First-principles data

According to r²SCAN, Ti3Rh2Pt2 (C2/m) has a small-sphere absorption in water over the 400–700 nm range of 8.3 μm²/μm³ and a small-sphere absorption in water over the 700–1350 nm range of 3.9 μm²/μm³.

According to r²SCAN, BaTiSeS2 (C222_1) has a small-sphere absorption in water over the 400–700 nm range of 9.9 μm²/μm³ and a small-sphere absorption in water over the 700–1350 nm range of 3.4 μm²/μm³.

According to r²SCAN, LaCu4Ga8 (I4/mmm) has a small-sphere absorption in water over the 400–700 nm range of 10 μm²/μm³ and a small-sphere absorption in water over the 700–1350 nm range of 2.5 μm²/μm³.

At the r²SCAN level, TiSb (titanium monoantimonide) (P6_3/mmc) shows a small-sphere absorption in water over the 400–700 nm range of 12 μm²/μm³ and a small-sphere absorption in water over the 700–1350 nm range of 6.1 μm²/μm³.

At the r²SCAN level, Pd5In2Ga (Pbam) shows a small-sphere absorption in water over the 400–700 nm range of 23 μm²/μm³ and a small-sphere absorption in water over the 700–1350 nm range of 4.4 μm²/μm³.

According to r²SCAN, Mg14CuGa (P-6m2) has a small-sphere absorption in water over the 400–700 nm range of 5.3 μm²/μm³ and a small-sphere absorption in water over the 700–1350 nm range of 1.4 μm²/μm³.

According to r²SCAN, MgZr4In (Cmmm) has a small-sphere absorption in water over the 400–700 nm range of 15 μm²/μm³ and a small-sphere absorption in water over the 700–1350 nm range of 4.7 μm²/μm³.

According to r²SCAN, TaFe4Pt (F-43m) has a small-sphere absorption in water over the 400–700 nm range of 13 μm²/μm³ and a small-sphere absorption in water over the 700–1350 nm range of 3.8 μm²/μm³.

According to r²SCAN, Ca3NiZn3 (C2/m) has a small-sphere absorption in water over the 400–700 nm range of 29 μm²/μm³ and a small-sphere absorption in water over the 700–1350 nm range of 5.2 μm²/μm³.

At the r²SCAN level, MgRuRhGe (F-43m) shows a small-sphere absorption in water over the 400–700 nm range of 16 μm²/μm³ and a small-sphere absorption in water over the 700–1350 nm range of 10 μm²/μm³.

At the r²SCAN level, VCr2 (I4/mmm) shows a small-sphere absorption in water over the 400–700 nm range of 7.0 μm²/μm³ and a small-sphere absorption in water over the 700–1350 nm range of 5.2 μm²/μm³.

According to r²SCAN, Sc3NiRu2In3 (P-62m) has a small-sphere absorption in water over the 400–700 nm range of 15 μm²/μm³ and a small-sphere absorption in water over the 700–1350 nm range of 6.1 μm²/μm³.